First-principles data

Ag6Au2Al (C2/m) / DFT-r2SCAN / density of states at the Fermi level with spin-orbit coupling: 0.26 per eV per atom
ScTa2Ru3 (P4/mmm) / DFT-r2SCAN / density of states at the Fermi level with spin-orbit coupling: 0.43 per eV per atom / cohesive energy per atom with spin-orbit coupling (SOC): 6.80 eV atom⁻¹
La5RuSn2 (Pbam) / DFT-r2SCAN / density of states at the Fermi level with spin-orbit coupling: 0.87 per eV per atom
Ta2FeGa3 (P63/mmc) / DFT-r2SCAN / density of states at the Fermi level with spin-orbit coupling: 0.29 per eV per atom
PdAg3Au2 (P6/mmm) / DFT-r2SCAN / density of states at the Fermi level with spin-orbit coupling: 0.29 per eV per atom
NpNi2Si2 (I4/mmm) / DFT-r2SCAN / density of states at the Fermi level with spin-orbit coupling: 0.85 per eV per atom
alpha-neptunium / DFT-r2SCAN / density of states at the Fermi level with spin-orbit coupling: 2.15 per eV per atom
CaBiFe2O6 (I4mm) / r2SCAN+U / density of states at the Fermi level with spin-orbit coupling: 0.07 per eV per atom
TaW2 (Fmmm) / DFT-r2SCAN / density of states at the Fermi level with spin-orbit coupling: 0.43 per eV per atom / cohesive energy per atom with spin-orbit coupling (SOC): 7.64 eV atom⁻¹
Sc4HfP5 (Immm) / DFT-r2SCAN / density of states at the Fermi level with spin-orbit coupling: 0.18 per eV per atom / cohesive energy per atom with spin-orbit coupling (SOC): 5.56 eV atom⁻¹
CaBe2Ge2-type TbIr2Si2 / DFT-r2SCAN / density of states at the Fermi level with spin-orbit coupling: 0.44 per eV per atom
BiRhGeO6 (P-31c) / DFT-r2SCAN / density of states at the Fermi level with spin-orbit coupling: 0.20 per eV per atom
V2CrIrN (P4/mmm) / DFT-r2SCAN / density of states at the Fermi level with spin-orbit coupling: 0.64 per eV per atom / cohesive energy per atom with spin-orbit coupling (SOC): 5.47 eV atom⁻¹
Pd3Pt2Ag3 (Immm) / DFT-r2SCAN / density of states at the Fermi level with spin-orbit coupling: 0.71 per eV per atom
Zr6PtSi2 (P-62m) / DFT-r2SCAN / density of states at the Fermi level with spin-orbit coupling: 0.84 per eV per atom / cohesive energy per atom with spin-orbit coupling (SOC): 6.08 eV atom⁻¹
Sc2Hf5Zr5 (C2/m) / DFT-r2SCAN / density of states at the Fermi level with spin-orbit coupling: 1.40 per eV per atom / cohesive energy per atom with spin-orbit coupling (SOC): 5.43 eV atom⁻¹
CaPtGe2 (Immm) / DFT-r2SCAN / density of states at the Fermi level with spin-orbit coupling: 0.30 per eV per atom
Pt3Au5 (Cmmm) / DFT-r2SCAN / density of states at the Fermi level with spin-orbit coupling: 0.51 per eV per atom
YPt7P2 (I4/mmm) / DFT-r2SCAN / density of states at the Fermi level with spin-orbit coupling: 0.32 per eV per atom / cohesive energy per atom with spin-orbit coupling (SOC): 5.34 eV atom⁻¹
Y3Mg3RhIr2 (P-62m) / DFT-r2SCAN / density of states at the Fermi level with spin-orbit coupling: 0.51 per eV per atom / cohesive energy per atom with spin-orbit coupling (SOC): 4.61 eV atom⁻¹
Ca2Ir2P (C2/c) / DFT-r2SCAN / density of states at the Fermi level with spin-orbit coupling: 0.30 per eV per atom / cohesive energy per atom with spin-orbit coupling (SOC): 4.90 eV atom⁻¹
YAu3 (Pm-3n) / DFT-r2SCAN / density of states at the Fermi level with spin-orbit coupling: 0.12 per eV per atom
Sc4Pd3Au (R-3m) / DFT-r2SCAN / density of states at the Fermi level with spin-orbit coupling: 0.59 per eV per atom
Ca4AlSn8 (Pmm2) / DFT-r2SCAN / density of states at the Fermi level with spin-orbit coupling: 0.52 per eV per atom
ZrTi6Pb4 (R-3m) / DFT-r2SCAN / density of states at the Fermi level with spin-orbit coupling: 0.58 per eV per atom
CoPtSe4 (C2/m) / r2SCAN+rVV10 / density of states at the Fermi level with spin-orbit coupling: 0.25 per eV per atom
Hf2CoAs (P21/m) / DFT-r2SCAN / density of states at the Fermi level with spin-orbit coupling: 0.52 per eV per atom
Y5Sb4 (P63/mcm) / r2SCAN+rVV10 / density of states at the Fermi level with spin-orbit coupling: 0.70 per eV per atom
La2RuIr3Sb4 (P-4m2) / DFT-r2SCAN / density of states at the Fermi level with spin-orbit coupling: 0.52 per eV per atom
Cs2TlZn3F12 (R-3m) / DFT-r2SCAN / density of states at the Fermi level with spin-orbit coupling: 0.21 per eV per atom
TiNbZnSn (Pmmm) / DFT-r2SCAN / density of states at the Fermi level with spin-orbit coupling: 0.48 per eV per atom
Sc5Ir2Sn4 (Pbam) / DFT-r2SCAN / density of states at the Fermi level with spin-orbit coupling: 0.42 per eV per atom